First-principles data

- rhombohedral Na3Tm3ZrS8 (No. 166): DFT-r2SCAN (remark: 4f levels left out) convex hull distance ΔE_hull 0.0 meV/atom, density 4.44 g/cm^3
- monoclinic C2H4BrN3 (No. 14): r2SCAN+rVV10 convex hull distance ΔE_hull 216 meV/atom, cohesive energy 4.22 eV/atom, density 2.15 g/cm^3
- tetragonal ZrO2 (No. 125): DFT-r2SCAN convex hull distance ΔE_hull 36 meV/atom, cohesive energy 7.50 eV/atom, density 6.10 g/cm^3; vs observed: ZrO2 (monoclinic, P21/c): cohesive energy = 7.63 eV per atom (atomization enthalpy at 298 K, thermochemical cycle), density = 5.7 g/cm³ (given as specific gravity)
- monoclinic K2Al2H2O3 (No. 12): DFT-r2SCAN convex hull distance ΔE_hull 0.0 meV/atom, cohesive energy 4.44 eV/atom, density 2.19 g/cm^3
- orthorhombic Sr2YAlS5 (No. 36): DFT-r2SCAN convex hull distance ΔE_hull 20 meV/atom, cohesive energy 5.04 eV/atom, density 3.47 g/cm^3
- orthorhombic CoMoTeO6 (No. 18): r2SCAN+U+rVV10 convex hull distance ΔE_hull 12 meV/atom, density 5.44 g/cm^3, spin-orbit-corrected formation energy per atom -1.540 eV/atom
- Cs2Mg(SeO4)2·6H2O (P21/c): DFT-r2SCAN convex hull distance ΔE_hull 0.0 meV/atom, cohesive energy 3.73 eV/atom, density 2.96 g/cm^3
- tetragonal CeCdV2O8 (No. 119): DFT-r2SCAN convex hull distance ΔE_hull 0.0 meV/atom, cohesive energy 5.76 eV/atom, density 4.95 g/cm^3